| Compound | Space group | Theory | Result |
|---|---|---|---|
| Fe3Pd | P4/mmm | r²SCAN | unit-cell volume 51.64 Å³; number of atoms in the cell 4; volume per atom 12.91 Å³ |
| CoNiAs | Pnma | r²SCAN | unit-cell volume 143.8 Å³; number of atoms in the cell 12; volume per atom 11.98 Å³ |
| Ti3VC4 | Pm-3m | r²SCAN | unit-cell volume 78.32 Å³; number of atoms in the cell 8 |
| Rb3TeO3F3 | R3 | SevenNet-l3i5 (machine-learned potential) | unit-cell volume (hexagonal axes) 600.6 Å³; number of atoms in the cell 30 |
| La4IrCu2Si3HCl | P3m1 | r²SCAN | unit-cell volume 254.6 Å³; number of atoms in the cell 12 |
| cubic CaTiO3 | - | LDA | unit-cell volume 55.18 Å³; number of formula units Z 1; volume per atom 11.04 Å³ |
| Fe3Zn | R-3m | GGA-PBEsol | unit-cell volume (hexagonal axes, 12 atoms) 137.6 Å³ |
| Ir8Ag5Rh | Amm2 | GGA-PBEsol | unit-cell volume (Z = 2) 419.0 Å³ |
| Ag2CdSiS4 | I-42m | LDA | unit-cell volume 337.6 Å³; number of atoms in the cell 16 |
| alpha-cristobalite SiO2 | - | non-SCC DFTB (tight binding) | unit-cell volume (Z = 4) 162.2 Å³; volume per atom 13.52 Å³ |
| InAu3O2 | Pmma | GGA-PBE | unit-cell volume 241.7 Å³; number of formula units Z 2 |
| Hf2FeCoSb2 | P-4m2 | GGA-PBE | unit-cell volume (6 atoms) 113.6 Å³ |
| SnGeSi | P-3m1 | AM05 | unit-cell volume (Z = 2) 154.1 Å³; volume per atom 25.69 Å³ |
| CaGaAlSe4 | P4/nbm | r2SCAN+rVV10 | unit-cell volume (Z = 2) 346.5 Å³ |
| PdIn | R-3m | PET-OMAD-S (machine-learned potential) | unit-cell volume (hexagonal axes) 102.8 Å³; number of atoms in the cell 6; volume per atom 17.13 Å³ |
| Cr2RhCu | P4/mmm | GGA-PBEsol | unit-cell volume 48.20 Å³; number of formula units Z 1 |
| NaCaGd2Y3O5Br2Cl4 | Cm | HSE | unit-cell volume 805.7 Å³; number of formula units Z 2 |
| Sr2CuFeO3S | P4/nmm | r²SCAN | unit-cell volume (16 atoms) 236.5 Å³ |
| Co2FeB2 | P4/mbm | SevenNet-0 (machine-learned potential) | unit-cell volume 85.56 Å³; number of atoms in the cell 10 |
| YbBi2O4Cl | P4/mmm | r²SCAN | unit-cell volume 131.7 Å³; number of formula units Z 1 |
| Cr8MgGa | P-1 | GGA-PBEsol | unit-cell volume 119.1 Å³; number of atoms in the cell 10 |
| FeZn5O6 | Cm | MACE-MPA-0 (machine-learned potential) | unit-cell volume (Z = 2) 301.5 Å³ |
| Cs2PuCl6 | P-3m1 | PET-OMat-S (machine-learned potential) | unit-cell volume (9 atoms) 317.2 Å³ |
| PtSSe | C2/m | HSE06+D3(BJ) | unit-cell volume 239.7 Å³; number of formula units Z 4 |
| EuMg2Sb2 | P-3m1 | r2SCAN+rVV10 | unit-cell volume 145.4 Å³; number of formula units Z 1 |
| NaCl-type RhH | - | r²SCAN | unit-cell volume 64.96 Å³; number of atoms in the cell 8 |
| K2WCl6 | Fm-3m | SevenNet-0 (machine-learned potential) | unit-cell volume (36 atoms) 1019 Å³ |
| IrPtAl2 | Fm-3m | r²SCAN | unit-cell volume (16 atoms) 223.3 Å³ |
| SrTlSn | P6_3mc | r²SCAN | unit-cell volume 198.0 Å³; number of formula units Z 2; volume per atom 33.00 Å³ |
| Cu2WO4 | C2 | r²SCAN | unit-cell volume (Z = 8) 705.6 Å³; volume per atom 12.60 Å³ |
| SnTiS2Se2 | P3m1 | rVV10 | unit-cell volume 281.8 Å³; number of atoms in the cell 12 |
| InAl | Pm-3m | SCAN | unit-cell volume (2 atoms) 42.29 Å³; volume per atom 21.14 Å³ |